Simulation summary

HfO8TiZr2 [P-42m], biaxial ε_∥ = +0.5%, (100) plane | HSE06 | theoretical direct band gap: 5.121 eV
BaPdZn2 [Cmcm] | r2SCAN | 5p-projected electron count per Ba site in the occupied bands: 6.0 | E_F-referenced center of mass of the occupied Ba 5p partial DOS: -14.01 eV | 4d-projected electron count per Pd site in the occupied bands: 9.6 | E_F-referenced center of mass of the occupied Pd 4d partial DOS: -3.21 eV | 3d-projected electron count per Zn site in the occupied bands: 10 | E_F-referenced center of mass of the occupied Zn 3d partial DOS: -7.34 eV
N4Na2NbP [I-4] | r2SCAN + spin-orbit coupling | VB spin splitting: 34 meV | conduction-band spin splitting Δ_c: 0.00 meV
(010) AlF4Na surface [Cmcm] | r2SCAN+rVV10 | E_vac − E_VBM: 8.22 eV